Computed values

Within r2SCAN+rVV10, trigonal Gd₂GeCl₂ in P3̄m1 is found to have a CV at 50 K of 44.5 J/(mol K), a CV at 100 K of 90.0 J/(mol K), a CV at 200 K of 114.0 J/(mol K), a CV at 298 K of 120.0 J/(mol K), a CV at 600 K of 123.5 J/(mol K) and a CV at 1000 K of 124.5 J/(mol K).

BaNd2PtO5 in P4/mbm was studied in r²SCAN, where its CV at 50 K equals 49.5 J/(mol K), its CV at 100 K equals 106.2 J/(mol K), its CV at 200 K equals 163.8 J/(mol K), its CV at 298 K equals 189.0 J/(mol K), its CV at 600 K equals 214.2 J/(mol K) and its CV at 1000 K equals 220.5 J/(mol K).

Within r2SCAN+rVV10, tetragonal Rb₂HfBrCl₅ in I4mm is found to have a CV at 50 K of 110.7 J/(mol K), a CV at 100 K of 166.5 J/(mol K), a CV at 200 K of 203.4 J/(mol K), a CV at 298 K of 214.2 J/(mol K), a CV at 600 K of 221.4 J/(mol K) and a CV at 1000 K of 223.2 J/(mol K).

MgH2P2O6·4H2O in P-1 was studied in r2SCAN+rVV10, where its CV at 50 K equals 44 J/(mol K), its CV at 100 K equals 115 J/(mol K), its CV at 200 K equals 223 J/(mol K), its CV at 298 K equals 297 J/(mol K), its CV at 600 K equals 407 J/(mol K) and its CV at 1000 K equals 467 J/(mol K).

MgHgSe2 in Cm was studied in r2SCAN+rVV10, where its CV at 50 K equals 42.8 J/(mol K), its CV at 100 K equals 70.0 J/(mol K), its CV at 200 K equals 89.6 J/(mol K), its CV at 298 K equals 94.8 J/(mol K), its CV at 600 K equals 98.4 J/(mol K) and its CV at 1000 K equals 99.2 J/(mol K).

hexagonal La₃BeVS₇ in P6₃ was studied in r²SCAN, where its CV at 50 K equals 68 J/(mol K), its CV at 100 K equals 158 J/(mol K), its CV at 200 K equals 241 J/(mol K), its CV at 298 K equals 270 J/(mol K), its CV at 600 K equals 292 J/(mol K) and its CV at 1000 K equals 296 J/(mol K).

tetragonal PrCu₂Si₂ in I4/mmm was studied in r²SCAN, where its CV at 50 K equals 29.0 J/(mol K), its CV at 100 K equals 68.5 J/(mol K), its CV at 200 K equals 103.0 J/(mol K), its CV at 298 K equals 113.5 J/(mol K), its CV at 600 K equals 122.0 J/(mol K) and its CV at 1000 K equals 123.5 J/(mol K).

Within r²SCAN, rhombohedral Sr₂CaTeO₆ in R3̄ is found to have a CV at 50 K of 44 J/(mol K), a CV at 100 K of 96 J/(mol K), a CV at 200 K of 163 J/(mol K), a CV at 298 K of 197 J/(mol K), a CV at 600 K of 233 J/(mol K) and a CV at 1000 K of 243 J/(mol K).